Calculated properties

With r2SCAN+rVV10, we obtain for triclinic (O2)RhF6 (P-1) an inverse volume compressibility of 15.0 GPa. Calculations on Li2SiO3 (Cmc21) with r2SCAN0 yield a calculated smallest valence-to-conduction band separation at the same k-point of 8.82 eV. Calculations on the hexagonal perovskite Ba3MgSb2O9 (10-10) surface (top layer Ba2O2 (out of Ba2Sb2O2), then 2 O, 2 Sb (out of Ba2Sb2O2) and 4 O, from the bulk band edges) with r2SCAN yield a conduction band minimum below the vacuum level of 1.0 eV. Calculations on rhombohedral Hf4TaC5 (R-3m) with r2SCAN yield a Fermi-level density of states of 0.18 per eV per atom. Calculations on tetragonal NiAuZn6 (P4/mmm) with r2SCAN yield a mean net atomic charge of Ni from Bader analysis of -0.29 e, a mean net atomic charge of Au from Bader analysis of -0.87 e and a mean net atomic charge of Zn from Bader analysis of 0.19 e. With r2SCAN+rVV10, we obtain for hexagonal NaSrBi (P-62m) an unsigned quadrupole coupling constant (QCC) of Sr of 31.4 MHz and a highest pure quadrupole resonance frequency of strontium of 5.23 MHz. Calculations on CaY2Mg6 (P6/mmm) with r2SCAN yield a Fermi-level density of states of 0.82 per eV per atom. With r2SCAN, we obtain for LaYO2Te (I4mm) a Fröhlich polaron coupling constant for holes of 2.09, a polaron binding energy Ep (holes) of 78 meV, a polaron-renormalized hole effective mass of 1.0 mₑ and an average ħω_LO of 36 meV. Calculations on ScPdZn (Pnma) with r2SCAN yield an incompressibility of 106 GPa. With r2SCAN+rVV10, we obtain for triclinic CuGa6Sb7Te8Cl24 (P-1) a formation energy relative to the convex hull of 0.0 meV atom⁻¹, a cohesive energy of the solid of 2.99 eV atom⁻¹, a ρ of 3.86 g/cm³ and a ΔEf with SOC of -0.951 eV atom⁻¹. With r2SCAN, we obtain for matlockite-type barium fluoride chloride (P4/nmm) a maximum directional lattice thermal conductivity at 300 K from the Boltzmann transport equation with r2SCAN of 3.34 W/mK. Calculations on orthorhombic Sn2Ge5C (Cmm2) (under biaxial strain of +1.6% in the (100) plane) with r2SCAN yield a lowest zone-centre optic mode frequency (negative when imaginary) of 69.09 cm⁻¹.